Calculated properties

Crystal; Space group; System; Functional; Remark; Result
Ba₂TbNbO₆; I4/m; -; TASK; -; highest spin magnetic moment among all atomic sites 5.812 μB
LuCoF₅; C2/c; -; HSE06; -; highest spin magnetic moment among all atomic sites 2.792 μB
NaGdSe₂; R3̄m; biaxially strained by -2.4% in the (0001) plane; HSE06; -; "highest spin magnetic moment among all atomic sites 7.033 μB; strain energy 9.656 meV atom⁻¹; average in-plane stress (tensile positive) -2.528 GPa"
Na₂ZnMnCl₆; R3; lattice fixed to that of Na₂CdMnCl₆; DD-r2SCANH; -; highest spin magnetic moment among all atomic sites 4.621 μB
M-type gadolinium tantalate; -; (110) facet, thickness t = 14.4 Å; HSEsol; -; highest spin magnetic moment among all atomic sites 6.938 μB
OsTe₂Br₁₂; C2/m; -; r2SCAN+rVV10; -; highest spin magnetic moment among all atomic sites 1.333 μB
NiV₂F₁₂; P1̄; -; r2SCAN+rVV10; -; highest spin magnetic moment among all atomic sites 1.754 μB
strontium iodide (SrI₂); Pbca; Te replacing I (Te_I) (3-fold site), 1 of 16 replaced; r2SCAN; doubtful: two programs disagree under PBEsol; highest spin magnetic moment among all atomic sites 0.692 μB
AgMnInTe3; P1; +3% biaxial strain in the (100) plane; LDA+U; -; highest spin magnetic moment among all atomic sites 4.466 μB
C₆H₆Cl₆FeO₉Ru₂; P1̄; P = 1.5 GPa; rVV10; -; highest spin magnetic moment among all atomic sites 3.395 μB
CrMn₂Cl₆; C2/m; -; PBEsol+SOC; -; "highest spin magnetic moment among all atomic sites 4.437 μB; highest atom-resolved orbital moment m_L in absolute value 0.012 μB"
Rb₂MnCl₆; Fm3̄m; up-up-down-down spin configuration; BEEF-vdW; -; "highest spin magnetic moment among all atomic sites 2.879 μB; ΔE vs. the calculation with initially parallel spins -3.909 meV per Mn atom"